{"compound": "monoclinic Nb2PtSe4S2", "space_group": "C2/m, No. 12", "method": "r2SCAN+rVV10", "volume per atom [Å3/atom]": 21.2}